{"formula": "HfMnAu4", "sg": "P4/mmm", "xc": "MS-B86bl", "net magnetization [μB per atom]": 0.69}
{"formula": "V5Si3", "sg": "P63/mcm", "xc": "PBEsol", "net magnetization [μB per atom]": 0.00}
{"formula": "CsCrSnS4", "sg": "Pm", "xc": "r2SCAN+rVV10", "net magnetization [μB per atom]": 0.00}
{"formula": "Ag2Pt3HfSe6", "sg": "Cm", "xc": "r2SCAN", "net magnetization [μB per atom]": 0.00}
{"formula": "TaMnSe5", "sg": "P21/m", "xc": "rVV10", "remark": "not the ground state", "net magnetization [μB per atom]": 0.52}
{"formula": "CrNiPt14", "sg": "P4/mmm", "xc": "r2SCAN", "net magnetization [μB per atom]": 0.00}
{"formula": "BaCoSeSO8", "sg": "Cm", "case": "spins parallel", "xc": "HSE06", "net magnetization [μB per atom]": 0.25}
{"formula": "LiZn8Al21Te40", "sg": "P-4", "xc": "HSE06", "net magnetization [μB per atom]": 0.00}
{"formula": "Ta3OsRu2Fe3Zn3", "sg": "Imm2", "xc": "BLYP", "net magnetization [μB per atom]": 0.18}
{"formula": "InGePS", "sg": "P63mc", "xc": "r2SCAN+rVV10", "net magnetization [μB per atom]": 0.00}
{"formula": "α′-CoFe", "xc": "HSE06", "net magnetization [μB per atom]": 2.49, "expt.": "saturation moment per atom = 2.4 μB (nearly complete atomic order)"}
{"formula": "K6InF12", "sg": "R-3", "xc": "r2SCAN", "net magnetization [μB per atom]": 0.16}
{"formula": "Cd2CuP2O8", "sg": "P-1", "case": "(001) surface, 6.5 Å film", "xc": "r2SCAN+D3(BJ)-ATM", "net magnetization [μB per atom]": 0.08}
{"formula": "RuTaO4", "sg": "P2/c", "xc": "r2SCAN", "net magnetization [μB per atom]": 0.17}
{"formula": "CsPu(PO4)2", "sg": "P-3", "xc": "r2SCAN+U", "net magnetization [μB per atom]": 0.25}
{"formula": "sinhalite (MgAlBO4)", "xc": "r2SCAN+rVV10", "net magnetization [μB per atom]": 0.00}
{"formula": "Fe4ZnGa3", "sg": "R-3m", "xc": "PBEsol", "net magnetization [μB per atom]": 0.50}
{"formula": "RaIn4Se7", "sg": "P31", "xc": "r2SCAN", "net magnetization [μB per atom]": 0.00}
{"formula": "Sc4GaS3", "sg": "I4/mmm", "xc": "r2SCAN+rVV10", "net magnetization [μB per atom]": 0.00}
{"formula": "nickel rhodite (NiRh2O4)", "sg": "I41md", "xc": "r2SCAN+U", "net magnetization [μB per atom]": 0.00}
{"formula": "Cs4InBr6", "sg": "P4/mnc", "xc": "r2SCAN+rVV10", "net magnetization [μB per atom]": 0.00}
{"formula": "CsCl-type RuGa", "xc": "PBE+D3", "net magnetization [μB per atom]": 0.00}
{"formula": "TaWV2S8", "sg": "P3m1", "xc": "rVV10", "net magnetization [μB per atom]": 0.15}
{"formula": "CuMg2InW4O16", "sg": "P2/c", "xc": "HSE06", "net magnetization [μB per atom]": 0.00}